{"formula": "K₃(CO₃)F", "sg": "R3̄c", "case": "Ho_K", "xc": "HSE06 hybrid DFT", "remark": "further charges may be stable; 4f levels left out", "transition level (+2/0) above E_v [eV]": 4.33, "transition level (+2/0) below E_c [eV]": 1.54}
{"formula": "orthorhombic-I hafnium oxide", "case": "Oᵢ", "xc": "HSE06 hybrid DFT", "remark": "further charges may be stable", "transition level (+2/0) above E_v [eV]": 0.95, "transition level (+2/0) below E_c [eV]": 5.02, "transition level (0/-2) above E_v [eV]": 2.55, "transition level (0/-2) below E_c [eV]": 3.42}
{"formula": "PtIn₆Ge₂O₉", "sg": "Fm3̄m", "case": "Oᵢ", "xc": "HSE06 hybrid DFT", "acceptor ionization energy (0/-1) [eV]": 1.60, "acceptor level (0/-1) below E_c [eV]": 0.95}
{"formula": "anatase (titanium dioxide)", "case": "Mg_Ti–Nb_Ti complex", "xc": "r2SCAN meta-GGA", "remark": "the host may rearrange around Mg_Ti–Nb_Ti(+2); the host may rearrange around Mg_Ti–Nb_Ti(+1)", "double donor level (+2/+1) above E_v [eV]": -0.07}
{"formula": "ordered ZnSiAs₀.₅P₁.₅", "sg": "C2", "case": "Nb_Si", "xc": "DD-RSH-CAM", "donor level (+1/0) above E_v [eV]": 0.56, "donor ionization energy (+1/0) [eV]": 1.37, "acceptor ionization energy (0/-1) [eV]": 1.44, "acceptor level (0/-1) below E_c [eV]": 0.50}
{"formula": "InGa₂As₃", "sg": "Cc", "case": "Gaᵢ", "xc": "HSE06 hybrid DFT", "remark": "further charges may be stable", "transition level (+3/+1) above E_v [eV]": 0.15, "transition level (+3/+1) below E_c [eV]": 0.86, "donor level (+1/0) above E_v [eV]": 1.01, "donor ionization energy (+1/0) [eV]": 0.00}
{"formula": "Mg₃Si₆P₈", "sg": "P4₃32", "case": "Se_P, site 24e at 0.11 0.14 0.38", "xc": "HSE06 hybrid DFT", "transition level (+1/-1) above E_v [eV]": 2.08, "transition level (+1/-1) below E_c [eV]": 0.61}
{"formula": "ordered Ba₀.₅Ca₀.₅Te₂", "sg": "P4/nbm", "case": "Sb_Te", "xc": "HSE06 hybrid DFT", "acceptor ionization energy (0/-1) [eV]": 0.03, "acceptor level (0/-1) below E_c [eV]": 0.82}
{"formula": "K2NiF4-type strontium orthostannate", "sg": "I4/mmm", "case": "N_O, site 4c at 0 0.5 0", "xc": "HSE06 hybrid DFT", "triple donor level (+3/+2) above E_v [eV]": 0.80, "triple donor level (+3/+2) below E_c [eV]": 3.71, "double donor level (+2/+1) above E_v [eV]": 1.62, "double donor level (+2/+1) below E_c [eV]": 2.89, "donor level (+1/0) above E_v [eV]": 1.70, "donor ionization energy (+1/0) [eV]": 2.81}
{"formula": "ordered Hg₀.₅Zn₀.₅Te", "sg": "P4̄m2", "case": "La_Hg", "xc": "HSE06 hybrid DFT", "donor level (+1/0) above E_v [eV]": 0.97, "donor ionization energy (+1/0) [eV]": 0.00}
{"formula": "SrSnSi3O9", "sg": "P-6c2", "case": "Li on Sr's site", "xc": "DD-RSH-CAM", "remark": "further charges may be stable", "acceptor ionization energy (0/-1) [eV]": 2.78, "acceptor level (0/-1) below E_c [eV]": 5.53}
{"formula": "Tm₆UO₁₂", "sg": "R3̄", "case": "Zr_Tm", "xc": "r2SCAN with HSE06 band edges", "remark": "further charges may be stable; Its formation energy is below zero at every Fermi level, so either the crystal takes up this defect in bulk, or a competing phase that would limit it isn't listed; 4f levels left out", "donor level (+1/0) above E_v [eV]": 2.68, "donor ionization energy (+1/0) [eV]": 1.04}
{"formula": "beta-Si3N4", "sg": "P63/m", "case": "O on N's site next to O on N's site", "xc": "HSE06 hybrid DFT", "remark": "the host may rearrange around O_N–O_N(-2)", "transition level (0/-2) above E_v [eV]": 4.27, "transition level (0/-2) below E_c [eV]": 1.50}
{"formula": "zinc-blende InP", "sg": "F-43m", "case": "Fe on In's site", "xc": "DD-RSH-CAM", "acceptor ionization energy (0/-1) [eV]": 0.54, "acceptor level (0/-1) below E_c [eV]": 0.92, "experimental value": "InP (F-43m): defect level above the valence band = 0.73 eV (for Fe, acceptor), defect level below the conduction band = 0.65 eV (for Fe, deep acceptor, approximate)"}
{"formula": "MgS (magnesium sulfide)", "sg": "R3m", "case": "Mgᵢ", "xc": "HSE06 hybrid DFT", "remark": "further charges may be stable", "double donor level (+2/+1) above E_v [eV]": 3.69, "double donor level (+2/+1) below E_c [eV]": 0.84, "donor level (+1/0) above E_v [eV]": 3.95, "donor ionization energy (+1/0) [eV]": 0.58}
{"formula": "BeGeAs2", "sg": "I-42d", "case": "Be on Ge's site", "xc": "r2SCAN with HSE06 band edges", "remark": "further charges may be stable", "acceptor ionization energy (0/-1) [eV]": 0.04, "acceptor level (0/-1) below E_c [eV]": 1.26, "double acceptor level (-1/-2) above E_v [eV]": 0.14, "double acceptor level (-1/-2) below E_c [eV]": 1.16}
{"formula": "Ca₃Al₂O₆ (tricalcium aluminate)", "sg": "I4/mmm", "case": "Hᵢ", "xc": "HSE06 hybrid DFT", "transition level (+1/-1) above E_v [eV]": 1.73, "transition level (+1/-1) below E_c [eV]": 2.48}
{"formula": "beta-indium sulfide", "case": "S_In, site 16h at 0 0.02 0.67", "xc": "DD-RSH-CAM", "remark": "further charges may be stable", "donor level (+1/0) above E_v [eV]": 1.58, "donor ionization energy (+1/0) [eV]": 0.67}
{"formula": "β-Ga2O3", "sg": "C2/m", "case": "Cl on O's site next to Mg on Ga's site", "xc": "HSE06 hybrid DFT", "donor level (+1/0) above E_v [eV]": 0.48, "donor ionization energy (+1/0) [eV]": 3.70}
{"formula": "wurtzite AlN", "sg": "P63mc", "case": "Hf on Al's site next to Li on Al's site", "xc": "r2SCAN meta-GGA", "remark": "at or just beyond a band edge in HSE06", "double acceptor level (-1/-2) above E_v [eV]": 5.25}
{"formula": "Zn₃In₂Se₆", "sg": "R3", "case": "Se_Zn", "xc": "DD-RSH-CAM", "remark": "further charges may be stable", "double donor level (+2/+1) above E_v [eV]": 0.30, "double donor level (+2/+1) below E_c [eV]": 2.01, "donor level (+1/0) above E_v [eV]": 0.61, "donor ionization energy (+1/0) [eV]": 1.70, "transition level (0/-2) above E_v [eV]": 1.88, "transition level (0/-2) below E_c [eV]": 0.43}
{"formula": "α-lead(II) oxide", "sg": "P4/nmm", "case": "lead-site vanadium", "xc": "r2SCAN+rVV10 with HSE06 band edges", "remark": "further charges may be stable", "double donor level (+2/+1) above E_v [eV]": 0.82, "double donor level (+2/+1) below E_c [eV]": 1.07, "donor level (+1/0) above E_v [eV]": 1.75}
{"formula": "InAs (indium arsenide)", "case": "Zr_In", "xc": "r2SCAN+rVV10 with HSE06 band edges", "remark": "further charges may be stable", "donor level (+1/0) above E_v [eV]": 0.42, "donor ionization energy (+1/0) [eV]": 0.00}
{"formula": "PtO₂N₂", "sg": "R3̄m", "case": "C_O", "xc": "HSE06 hybrid DFT", "remark": "further charges may be stable", "acceptor ionization energy (0/-1) [eV]": 2.21, "acceptor level (0/-1) below E_c [eV]": 1.14}